Simulation summary

* BaAuIn2Ga [Imm2]: r2SCAN elastic constant (C11) 90.8 GPa, elastic constant (C12) 26.7 GPa, elastic constant (C13) 41.2 GPa, elastic constant (C22) 80.4 GPa, elastic constant (C23) 49.8 GPa, elastic constant (C33) 80.3 GPa
* TiV2Mo6 [No. 12]: r2SCAN elastic constant (C44) 102 GPa, elastic constant (C55) 109 GPa, elastic constant (C66) 103 GPa, elastic constant (C15) -23.7 GPa, elastic constant (C25) 33.9 GPa, elastic constant (C35) -17.0 GPa
* NbFeP [No. 62]: r2SCAN elastic constant (C11) 459 GPa, elastic constant (C12) 184 GPa, elastic constant (C13) 153 GPa, elastic constant (C22) 423 GPa, elastic constant (C23) 193 GPa, elastic constant (C33) 448 GPa
* LaNiCu2Zn [No. 44]: r2SCAN elastic constant (C11) 125 GPa, elastic constant (C12) 60.8 GPa, elastic constant (C13) 90.0 GPa, elastic constant (C22) 127 GPa, elastic constant (C23) 87.9 GPa, elastic constant (C33) 130 GPa